DFT results

| Formula | Symmetry | Case | Functional | Result |
|---|---|---|---|---|
| SnIrBaO6 | P312 | at the lattice parameters of BaIrGeO6 | HSE06 | calculated band gap 1.36 eV |
| Ca3Zn2P4 | C2/m | - | r2SCAN | bulk over shear modulus 1.58; longitudinal sound speed 5.95 km/s; transverse sound speed 3.48 km/s; mean sound speed 3.86 km/s; Debye temperature 421 K; minimum lattice thermal conductivity 0.97 W/(m K) |
| SrBe3O4 | P-62c | - | diffusion Monte Carlo on cohesion (with LDA's fixed nodes) | cohesive energy by diffusion Monte Carlo 5.946 eV per atom |
| In3RuY2 | P63/mmc | 99Ru Mössbauer effect | r2SCAN | isomer shift against Ru metal (Ru) -0.57 mm/s; quadrupole coupling (Ru) 0.10 mm/s; field gradient Vzz (Ru) 1.29 ×10²¹ V/m²; field gradient's asymmetry (Ru) 0.00 |
| Ir2TiMg | Fm-3m | temperature: 300 K | r2SCAN | lattice thermal conductivity 36 W/(m K); isotopically pure lattice thermal conductivity 36 W/(m K); lattice thermal conductivity in 100 nm grains 16 W/(m K); lattice thermal diffusivity 14 mm²/s; isochoric heat capacity 2.57 MJ/(m³ K); heat capacity weighted anharmonic linewidth percent of frequency 0.44 |
| InxAl1−xAs (x = 0.25)/gallium arsenide heterojunction on a (001) GaAs substrate | - | - | HSE06+SOC | electron barrier from the first layer into the second -0.175 eV; hole barrier from the first layer into the second -0.312 eV; calculated first layer's gap 1.791 eV; calculated second layer's gap 1.304 eV |
| GaFe6La12 | Im-3 | - | r2SCAN | mean Bader basin volume (La) 29.0 Å³; mean Bader basin volume (Fe) 24.1 Å³; mean Bader basin volume (Ga) 40.7 Å³ |
| Al0.375Ga0.625As/Al0.75Ga0.25As0.9375P0.0625 on GaAs(001) | - | - | HSE06+SOC | electron barrier from the first layer into the second -0.093 eV; hole barrier from the first layer into the second 0.249 eV; calculated first layer's gap 1.812 eV; calculated second layer's gap 1.969 eV |
| CrAsS4 | C2/m | starting from the C2 structure | r2SCAN+rVV10 | shortest distance from Cr to another atom 2.392 Å |
| Ag0.633Cu0.367GaO2 | R-3m | random alloy | r2SCAN | formation energy -1.44 eV per atom |
| Cs2HgSnSe4 | I-42m | - | r2SCAN | magnetic moment 0.00 μB per atom |
| SnCu3 | P63/mmc | - | r2SCAN | lowest optical phonon at the zone centre (negative if imaginary) 85.56 cm⁻¹ |